Computed values

With r2SCAN+rVV10, we obtain for HgCu$_{2}$SiS$_{4}$ (Pc) a volume of the unit cell of 304.0 Å³ and a number of atoms in the cell of 16.

Calculations on WN (P63mc) with PBE+SOC yield a unit cell volume (Z = 2) of 47.43 Å³.

With r2SCAN, we obtain for RhTa$_{4}$ (I4/m) a unit cell volume (Z = 2) of 170.7 Å³.

With PBEsol, we obtain for Bi$_{2}$P$_{2}$S$_{3}$ (R$\bar{3}$m) a cell volume V (hexagonal axes) of 440.7 Å³ and a number of formula units Z of 3.

Calculations on Cs2K2MgIn2As4 (Pccm) with r2SCAN+rVV10 yield a unit cell volume of 722.0 Å³ and a number of atoms in the cell of 22.

Calculations on β-titanium with PBEsol yield a cell volume of 33.00 Å³, a number of atoms in the cell of 2 and a volume per atom of 16.50 Å³.

With r2SCAN, we obtain for ordered Cd$_{2}$Sn$_{0.5}$Si$_{0.5}$O$_{4}$ (P3m1) a unit-cell volume (14 atoms) of 198.8 Å³ and a volume per atom of 14.20 Å³.

Calculations on ordered BaZr$_{0.5}$Ti$_{0.5}$O$_{3}$ (Fm$\bar{3}$m) with PBEsol yield a cell volume (40 atoms) of 539.8 Å³.

Calculations on B$_{3}$AlN$_{3}$As (Cm) with MACE-MPA-0 (machine-learned potential) yield a unit cell volume of 145.1 Å³ and a number of formula units Z of 2.

With MEAM (force field), we obtain for Co$_{3}$Fe$_{3}$Mn (Fmm2) a unit cell volume (Z = 4) of 322.0 Å³ and a volume per atom of 11.50 Å³.

Calculations on GaCuNiLa (R3m) with HSE06 yield a unit cell volume (hexagonal axes, 12 atoms) of 229.3 Å³ and a volume per atom of 19.11 Å³.

Calculations on Mn$_{2}$OSe (P4/mmm) with r2SCAN+rVV10 yield a unit cell volume of 62.28 Å³ and a number of atoms in the cell of 4.